DFT results

Calculations on SrMg5O6 (space group C2/m) with HSE06+BSE yield a refractive index at 589 nm including excitonic effects of 1.929. With HSE06+BSE, we obtain for IrPS (space group P213) a refractive index at 589 nm including excitonic effects of 3.934.